At the LDA level, Ga2STe2 (space group #109) shows a lowest optical-branch frequency at the BZ center (negative for an imaginary mode) of 27.33 cm⁻¹.

At the MEAM (force field) level, B19 VPt (space group #51) (uniaxial strain ε = +1.5% along [001]) shows a lowest optical-branch frequency at the BZ center (negative for an imaginary mode) of 85.58 cm⁻¹.

At the PBEsol level, Ba2PdPtGe6 (space group #38) shows a lowest optical-branch frequency at the BZ center (negative for an imaginary mode) of 80.95 cm⁻¹.

According to MACE-MPA-0 (machine-learned potential), PtAg4In (space group P-6m2) has a lowest optical-branch frequency at the BZ center (negative for an imaginary mode) of -46.61 cm⁻¹.

At the PBEsol+D3 level, F (space group #166) shows a lowest optical-branch frequency at the BZ center (negative for an imaginary mode) of 60.07 cm⁻¹.

According to HSE06, InBSb2 (space group #25) has a lowest optical-branch frequency at the BZ center (negative for an imaginary mode) of -186.0 cm⁻¹.

According to PBEsol, YVIr2Al (space group I-4m2) has a lowest optical-branch frequency at the BZ center (negative for an imaginary mode) of 109.7 cm⁻¹.

According to r2SCAN, KLiTl2O2 (space group #8) has a lowest optical-branch frequency at the BZ center (negative for an imaginary mode) of 52.39 cm⁻¹, a mean electronic dielectric constant ε∞ of 4.542 and a mean long-wavelength refractive index of 2.131.

At the PBEsol level, RbAgSb2S4 (space group #5) shows a lowest optical-branch frequency at the BZ center (negative for an imaginary mode) of -45.68 cm⁻¹.

According to r2SCAN+D4, MgZnTe2 (space group #115) (under biaxial strain of -0.75% in the (001) plane) has a lowest optical-branch frequency at the BZ center (negative for an imaginary mode) of 43.41 cm⁻¹, a mean electronic dielectric constant ε∞ of 6.236, a mean long-wavelength refractive index of 2.497 and a birefringence Δn (ne − no) of -0.036.

At the r2SCAN level, Cd2Zn2S3Se (space group #6) (at the lattice parameters of Mg2Zn2S3Se) shows a lowest optical-branch frequency at the BZ center (negative for an imaginary mode) of 38.46 cm⁻¹, a mean electronic dielectric constant ε∞ of 5.643 and a mean long-wavelength refractive index of 2.376.

According to PBEsol, RbKH2I4 (space group #23) has a lowest optical-branch frequency at the BZ center (negative for an imaginary mode) of 23.19 cm⁻¹, a mean electronic dielectric constant ε∞ of 3.570 and a mean long-wavelength refractive index of 1.889.

According to PBEsol, KNCO (space group R3m) has a lowest optical-branch frequency at the BZ center (negative for an imaginary mode) of 116.0 cm⁻¹, a mean electronic dielectric constant ε∞ of 2.078, a mean long-wavelength refractive index of 1.442 and a birefringence Δn (ne − no) of 0.232.

According to r2SCAN, Al5PSb4 (space group R3m) has a lowest optical-branch frequency at the BZ center (negative for an imaginary mode) of 41.40 cm⁻¹.

According to SOGGA, AlB2-type HfB2 (space group P6/mmm) (+2% uniaxial strain along [1-100], other dimensions held) has a lowest optical-branch frequency at the BZ center (negative for an imaginary mode) of 441.5 cm⁻¹.

At the PET-OMAD-S (machine-learned potential) level, MgCd2S2Te (space group #156) shows a lowest optical-branch frequency at the BZ center (negative for an imaginary mode) of 33.99 cm⁻¹.

At the r2SCAN+D3(BJ) level, GeIBr2 (space group #12) shows a lowest optical-branch frequency at the BZ center (negative for an imaginary mode) of 19.18 cm⁻¹.

At the HSE06 level, Sb2AlNAs2 (space group P3m1) shows a lowest optical-branch frequency at the BZ center (negative for an imaginary mode) of 17.24 cm⁻¹.

According to PBEsol, LaBiO2S (space group I4mm) has a lowest optical-branch frequency at the BZ center (negative for an imaginary mode) of 76.15 cm⁻¹.

At the r2SCAN level, GdPd2In (space group #225) shows a lowest optical-branch frequency at the BZ center (negative for an imaginary mode) of 68.66 cm⁻¹.

According to r2SCAN, AlInGa2As3Sb (space group #38) (under biaxial strain of +4.5% in the (001) plane) has a lowest optical-branch frequency at the BZ center (negative for an imaginary mode) of 41.57 cm⁻¹.

At the PBEsol level, Ba6NaCd2In3 (space group #71) shows a lowest optical-branch frequency at the BZ center (negative for an imaginary mode) of 22.30 cm⁻¹.

At the PBEsol level, TiMoSi3C5 (space group #156) (under biaxial strain of +2% in the (0001) plane) shows a lowest optical-branch frequency at the BZ center (negative for an imaginary mode) of 80.98 cm⁻¹.

At the PBEsol level, Lu2AuCuGe2 (space group #156) shows a lowest optical-branch frequency at the BZ center (negative for an imaginary mode) of 84.92 cm⁻¹.